La₅Sn₂O₁₂ (100) surface (C2/m, no. 12), outermost layer 2 O, subsurface 2 O and 2 La and, on the other side, outermost layer LaSn₂O₄, subsurface 2 O by DFT-r2SCAN => mean surface energy γ 0.99 J/m^2, mean tensile surface stress τ (in-plane average) 1.1 N/m
Fe₃Ge (111) surface (Fm3̄m, no. 225), outermost layer half a plane of Fe, subsurface Fe and Fe and, on the other side, outermost layer half a plane of Fe, subsurface Ge by DFT-r2SCAN => mean surface energy γ 1.91 J/m^2, mean tensile surface stress τ (in-plane average) 1.7 N/m
Mg₂PtZn₃ (101̄1) surface (R3̄m, no. 166), outermost layer Mg, subsurface Zn and, on the other side, outermost layer PtZn₂, subsurface Mg by DFT-r2SCAN => mean surface energy γ 1.28 J/m^2, mean tensile surface stress τ (in-plane average) 1.3 N/m
spinel CuZr₂S₄ (110) surface, outermost layer ZrS₂, subsurface CuZrS₂ and, on the other side, outermost layer CuZrS₂, subsurface ZrS₂ by DFT-r2SCAN => mean surface energy γ 1.01 J/m^2, mean tensile surface stress τ (in-plane average) 0.5 N/m
Cs₃Zr₇BCl₂₀ (101̄1) surface (R3̄c, no. 167), outermost layer Cl, subsurface 2 Cl (out of ZrCl₃), ZrCl₂ (out of ZrCl₄), ZrCl₂ (out of ZrCl₃) and Cl and, on the other side, outermost layer Cl (out of ZrCl₃), subsurface 2 Cl (out of ZrCl₄), ZrCl (out of ZrCl₃), Cl, Zr, Cl, 2 Cl and Zr by r2SCAN+rVV10 => mean surface energy γ 0.31 J/m^2, E − E_VBM of occupied surface states 0.20 eV, mean tensile surface stress τ (in-plane average) 0.1 N/m
TiRuRhGa (111) surface (F4̄3m, no. 216), outermost layer half a plane of Rh, subsurface Ga and, on the other side, outermost layer half a plane of Rh, subsurface Ti by DFT-r2SCAN => mean surface energy γ 2.92 J/m^2, mean tensile surface stress τ (in-plane average) 2.3 N/m
Zr₄CuP (100) surface (P4/mcc, no. 124), outermost layer Cu, subsurface Zr and, on the other side, outermost layer Zr, subsurface Zr and P by DFT-r2SCAN => mean surface energy γ 1.97 J/m^2, mean tensile surface stress τ (in-plane average) 1.9 N/m
Y3Ag3Ga8 (Immm), (011) surface, ending in Ga over YAg and, on the other side, ending in Ga over Ga and Y by DFT-r2SCAN => mean surface energy γ 1.08 J/m^2, mean tensile surface stress τ (in-plane average) 1.5 N/m
SrCaYRuO₆ (011) surface (Pc, no. 7), outermost layer half a plane of Y, subsurface CaO and, on the other side, outermost layer half a plane of Y, subsurface O by DFT-r2SCAN => mean surface energy γ 1.57 J/m^2, E − E_VBM of occupied surface states 0.56 eV, mean tensile surface stress τ (in-plane average) 0.3 N/m
Pd₃Sn₄ (100) surface (C2/m, no. 12), outermost layer half a plane of Sn, subsurface Pd and, on the other side, outermost layer half a plane of Sn, subsurface Sn and Pd by DFT-r2SCAN => mean surface energy γ 0.97 J/m^2, mean tensile surface stress τ (in-plane average) 0.7 N/m
Ba₂Ca₂BiSbS (112) surface (I4mm, no. 107), outermost layer half a plane of S, subsurface Bi and, on the other side, outermost layer half a plane of S, subsurface Sb by r2SCAN+rVV10 => mean surface energy γ 0.74 J/m^2, mean tensile surface stress τ (in-plane average) 0.3 N/m
YIr₂B₂ (001) surface (Fddd, no. 70), outermost layer YB₂, subsurface 2 Ir and, on the other side, outermost layer 2 Ir, subsurface YB₂ by DFT-r2SCAN => mean surface energy γ 2.16 J/m^2, mean tensile surface stress τ (in-plane average) 3.0 N/m